DFT results

When a neutral Ga vacancy in CaNi2Ga2 (I4/mmm) (25-atom cell) is calculated with DFT (r2SCAN), the average outward breathing displacement of the defect's nearest neighbours is 0.034 Å and the largest displacement magnitude among host-lattice atoms is 0.091 Å.
We ran DFT (r2SCAN) on neutral antisite Pt on the Pd sublattice in PtPdF5 (C2/c, #15) (28-atom cell) and found that its average outward breathing displacement of the defect's nearest neighbours is -0.037 Å and its largest displacement magnitude among host-lattice atoms is 0.477 Å.
We ran DFT (r2SCAN) on a neutral Cu vacancy in YCuSe2 (P21/c, #14) (32-atom cell) and found that its average outward breathing displacement of the defect's nearest neighbours is -0.006 Å and its largest displacement magnitude among host-lattice atoms is 0.127 Å.